DFT results

| Formula | Space group | Method | Result |
|---|---|---|---|
| rhombohedral Cu3Ti3S8 | R-3m | DFT-r2SCAN | second-order elastic constant C11 153 GPa; second-order elastic constant C12 68.2 GPa; second-order elastic constant C13 65.0 GPa; second-order elastic constant C33 156 GPa; second-order elastic constant C44 16.6 GPa; second-order elastic constant C14 8.7 GPa |
| monoclinic Fe3CrV4O16 | C2 | r2SCAN+U | second-order elastic constant C11 229 GPa; second-order elastic constant C12 120 GPa; second-order elastic constant C13 110 GPa; second-order elastic constant C22 209 GPa; second-order elastic constant C23 104 GPa; second-order elastic constant C33 269 GPa |
| W3Mo | Immm | DFT-r2SCAN | second-order elastic constant C11 540 GPa; second-order elastic constant C12 195 GPa; second-order elastic constant C13 195 GPa; second-order elastic constant C22 505 GPa; second-order elastic constant C23 225 GPa; second-order elastic constant C33 505 GPa |
| orthorhombic Ba6Ag5Ge | Immm | DFT-r2SCAN | second-order elastic constant C44 15.2 GPa; second-order elastic constant C55 9.7 GPa; second-order elastic constant C66 13.3 GPa |
| monoclinic C12H8FeN10 | C2/m | r2SCAN+rVV10 | second-order elastic constant C44 1.1 GPa; second-order elastic constant C55 9.0 GPa; second-order elastic constant C66 0.7 GPa; second-order elastic constant C15 0.2 GPa; second-order elastic constant C25 5.9 GPa; second-order elastic constant C35 5.1 GPa |
| tetragonal WMoB2 | I41md | DFT-r2SCAN | second-order elastic constant C11 589 GPa; second-order elastic constant C12 224 GPa; second-order elastic constant C13 218 GPa; second-order elastic constant C33 597 GPa; second-order elastic constant C44 236 GPa; second-order elastic constant C66 265 GPa |
| orthorhombic Hf3PN | Cmcm | DFT-r2SCAN | second-order elastic constant C44 95.4 GPa; second-order elastic constant C55 143 GPa; second-order elastic constant C66 154 GPa |
| Sr3Pd3Ga | C2/m | DFT-r2SCAN | second-order elastic constant C44 21.6 GPa; second-order elastic constant C55 24.0 GPa; second-order elastic constant C66 24.0 GPa; second-order elastic constant C15 -3.5 GPa; second-order elastic constant C25 2.5 GPa; second-order elastic constant C35 -3.7 GPa |
| tetragonal Ca2MgGeN | P4/mmm | DFT-r2SCAN | second-order elastic constant C11 124 GPa; second-order elastic constant C12 17.7 GPa; second-order elastic constant C13 44.2 GPa; second-order elastic constant C33 150 GPa; second-order elastic constant C44 64.9 GPa; second-order elastic constant C66 37.7 GPa |
| Y6RhZn | I4/mmm | DFT-r2SCAN | second-order elastic constant C11 84.7 GPa; second-order elastic constant C12 44.1 GPa; second-order elastic constant C13 38.9 GPa; second-order elastic constant C33 75.1 GPa; second-order elastic constant C44 33.5 GPa; second-order elastic constant C66 33.5 GPa |
| monoclinic Nd(HF)(BF4)2F | P21/m | DFT-r2SCAN | second-order elastic constant C46 10.1 GPa |
| orthorhombic NdPdSn | Pnma | DFT-r2SCAN | second-order elastic constant C44 44.3 GPa; second-order elastic constant C55 38.4 GPa; second-order elastic constant C66 37.6 GPa |
| orthorhombic Sr3MoN4 | Pbca | DFT-r2SCAN | second-order elastic constant C11 132 GPa; second-order elastic constant C12 32.2 GPa; second-order elastic constant C13 47.0 GPa; second-order elastic constant C22 101 GPa; second-order elastic constant C23 47.5 GPa; second-order elastic constant C33 132 GPa |
| orthorhombic Y2CoPtSi4 | Amm2 | DFT-r2SCAN | second-order elastic constant C44 69.3 GPa; second-order elastic constant C55 70.7 GPa; second-order elastic constant C66 56.5 GPa |
| ilmenite cobalt titanate | - | r2SCAN+U | second-order elastic constant C11 341 GPa; second-order elastic constant C12 174 GPa; second-order elastic constant C13 118 GPa; second-order elastic constant C33 271 GPa; second-order elastic constant C44 64.3 GPa; second-order elastic constant C14 10.6 GPa |
| tetragonal BaAg2Sn2 | I4/mmm | DFT-r2SCAN | second-order elastic constant C11 69.1 GPa; second-order elastic constant C12 34.2 GPa; second-order elastic constant C13 47.9 GPa; second-order elastic constant C33 70.4 GPa; second-order elastic constant C44 21.4 GPa; second-order elastic constant C66 17.6 GPa |
| Hf2Pd3Zn2 | C2/m | DFT-r2SCAN | second-order elastic constant C46 2.3 GPa |
| Nb2CoPt5 | Amm2 | DFT-r2SCAN | second-order elastic constant C11 395 GPa; second-order elastic constant C12 160 GPa; second-order elastic constant C13 183 GPa; second-order elastic constant C22 449 GPa; second-order elastic constant C23 170 GPa; second-order elastic constant C33 426 GPa |
| wurtz-stannite Ag2MnSnS4 | - | r2SCAN and PBEsol+U | second-order elastic constant C11 76.5 GPa; second-order elastic constant C12 43.9 GPa; second-order elastic constant C13 40.0 GPa; second-order elastic constant C22 75.4 GPa; second-order elastic constant C23 47.4 GPa; second-order elastic constant C33 94.3 GPa |
| monoclinic Ba5VN5 | C2/m | r2SCAN+rVV10 | second-order elastic constant C11 80.2 GPa; second-order elastic constant C12 27.1 GPa; second-order elastic constant C13 10.9 GPa; second-order elastic constant C22 85.0 GPa; second-order elastic constant C23 19.6 GPa; second-order elastic constant C33 37.2 GPa |
| orthorhombic Nb3AlB4 | Pmmm | DFT-r2SCAN | second-order elastic constant C44 132 GPa; second-order elastic constant C55 91.1 GPa; second-order elastic constant C66 202 GPa |
| triclinic AsS2 | P-1 | r2SCAN+rVV10 | second-order elastic constant C24 1.3 GPa; second-order elastic constant C25 -1.1 GPa; second-order elastic constant C26 -2.7 GPa; second-order elastic constant C34 7.9 GPa; second-order elastic constant C35 8.7 GPa; second-order elastic constant C36 7.3 GPa |
| CuSeO3 | C2/m | r2SCAN+rVV10 | second-order elastic constant C11 35.3 GPa; second-order elastic constant C12 39.3 GPa; second-order elastic constant C13 22.7 GPa; second-order elastic constant C22 134 GPa; second-order elastic constant C23 24.0 GPa; second-order elastic constant C33 41.6 GPa |
| cubic silicon tetrafluoride | I-43m | r2SCAN+rVV10 | second-order elastic constant C11 14.3 GPa; second-order elastic constant C12 11.0 GPa; second-order elastic constant C44 11.8 GPa |
| orthorhombic ZnBe2S3 | Fdd2 | DFT-r2SCAN | second-order elastic constant C44 71.3 GPa; second-order elastic constant C55 71.0 GPa; second-order elastic constant C66 38.5 GPa |
| orthorhombic CaNiAs2 | Cmcm | DFT-r2SCAN | second-order elastic constant C44 28.9 GPa; second-order elastic constant C55 18.1 GPa; second-order elastic constant C66 45.3 GPa |
| monoclinic BiInSeS2 | P21/m | r2SCAN+rVV10 | second-order elastic constant C46 -2.2 GPa |
| triclinic CsGeTaS5 | P-1 | r2SCAN+rVV10 | second-order elastic constant C24 -6.7 GPa; second-order elastic constant C25 1.0 GPa; second-order elastic constant C26 -0.9 GPa; second-order elastic constant C34 -19.8 GPa; second-order elastic constant C35 0.5 GPa; second-order elastic constant C36 -1.7 GPa |
| cubic La6Zn23 | Fm-3m | DFT-r2SCAN | second-order elastic constant C11 117 GPa; second-order elastic constant C12 40.5 GPa; second-order elastic constant C44 36.0 GPa |
| tetragonal Sm2ReO5 | P4/n | DFT-r2SCAN | second-order elastic constant C16 6.0 GPa |
| monoclinic C5H7N2O3PZn | P21/c | r2SCAN+rVV10 | second-order elastic constant C46 -2.8 GPa |
| La3GaSn6 | Cmmm | DFT-r2SCAN | second-order elastic constant C11 104 GPa; second-order elastic constant C12 40.3 GPa; second-order elastic constant C13 40.5 GPa; second-order elastic constant C22 63.0 GPa; second-order elastic constant C23 44.6 GPa; second-order elastic constant C33 92.2 GPa |